| compound | space group | theory | result |
|---|---|---|---|
| Li2YZrF8 | I-4 | DFT-HSE06 | max. abs. magnetic moment per Zr atom (within atomic spheres) 0.50 μ_B |
| Fr1 Mo2 O8 V1 | P-3m1, No. 164 | DFT-HSE06 | max. abs. magnetic moment per V atom (within atomic spheres) 1.50 μ_B |
| Br6 Fe2 Li1 | C2/c, No. 15 | DFT-HSE06 | max. abs. magnetic moment per Fe atom (within atomic spheres) 3.77 μ_B; max. abs. magnetic moment per Br atom (within atomic spheres) 0.16 μ_B |
| PbMn(SeO4)2 | R32 | DFT-HSE06 | max. abs. magnetic moment per Mn atom (within atomic spheres) 4.33 μ_B |
| potassium cobalt formate | C2/c, No. 15 | DFT-HSE06 | max. abs. magnetic moment per Co atom (within atomic spheres) 2.67 μ_B |
| Ce1 K1 Mn1 O6 W1 | R3m, No. 160 | DFT-HSE06 | max. abs. magnetic moment per Mn atom (within atomic spheres) 4.12 μ_B; max. abs. magnetic moment per Ce atom (within atomic spheres) 0.95 μ_B |
| K4Sc3RuO8 | R-3m | DFT-HSE06 | max. abs. magnetic moment per Ru atom (within atomic spheres) 0.68 μ_B |
| Cr2 O14 P4 Ra1 | P-1, No. 2 | DFT-HSE06 | max. abs. magnetic moment per Cr atom (within atomic spheres) 2.44 μ_B |
| Cr1 O4 S1 | Cmcm, No. 63 | DFT-HSE06 | max. abs. magnetic moment per Cr atom (within atomic spheres) 3.16 μ_B |
| Ni3 O6 Pt1 | R3, No. 146 | DFT-HSE06 | max. abs. magnetic moment per Ni atom (within atomic spheres) 1.65 μ_B |
| Ga2 O8 V3 | C2/c, No. 15 | DFT-HSE06 | max. abs. magnetic moment per V atom (within atomic spheres) 1.50 μ_B |
| SrFe(CO3)2 | P-1 | DFT-HSE06 | max. abs. magnetic moment per Fe atom (within atomic spheres) 3.48 μ_B |
| RbGaVF6 | P312 | DFT-HSE06 | max. abs. magnetic moment per V atom (within atomic spheres) 2.29 μ_B |
| C4 Ca1 Fe3 O12 | R3, No. 146 | DFT-HSE06 | max. abs. magnetic moment per Fe atom (within atomic spheres) 3.47 μ_B |
| Ca5FeSi6O18 | P-1 | DFT-HSE06 | max. abs. magnetic moment per Fe atom (within atomic spheres) 3.52 μ_B |
| Cr2 Cs6 O7 | P2₁/c, No. 14 | DFT-HSE06 | max. abs. magnetic moment per Cr atom (within atomic spheres) 1.50 μ_B |
| F2 Na4 Ni1 O7 P2 | Imma, No. 74 | DFT-HSE06 | max. abs. magnetic moment per Ni atom (within atomic spheres) 1.73 μ_B |
| Co1 Ga2 In1 O6 | C2/c, No. 15 | DFT-HSE06 | max. abs. magnetic moment per Co atom (within atomic spheres) 3.08 μ_B; max. abs. magnetic moment per O atom (within atomic spheres) 0.16 μ_B |
| F1 Nb2 O7 W1 | Cmmm, No. 65 | DFT-HSE06 | max. abs. magnetic moment per W atom (within atomic spheres) 0.42 μ_B |
| Ag1 Br6 Mn1 Tl2 | R-3, No. 148 | DFT-HSE06 | max. abs. magnetic moment per Mn atom (within atomic spheres) 4.28 μ_B; max. abs. magnetic moment per Ag atom (within atomic spheres) 0.15 μ_B |
| Ca1 Fe1 La2 O6 | P-1, No. 2 | DFT-HSE06 | max. abs. magnetic moment per Fe atom (within atomic spheres) 1.86 μ_B |
| Ag1 Cl4 I2 | Imm2, No. 44 | DFT-HSE06 | max. abs. magnetic moment per Cl atom (within atomic spheres) 0.17 μ_B; max. abs. magnetic moment per Ag atom (within atomic spheres) 0.12 μ_B |
| Al1 Ba1 O6 Os1 | P312, No. 149 | DFT-HSE06 | max. abs. magnetic moment per Os atom (within atomic spheres) 0.45 μ_B |
| Ba1 Ca1 F7 Fe1 | P2₁/c, No. 14 | DFT-HSE06 | max. abs. magnetic moment per Fe atom (within atomic spheres) 4.08 μ_B; max. abs. magnetic moment per F atom (within atomic spheres) 0.11 μ_B |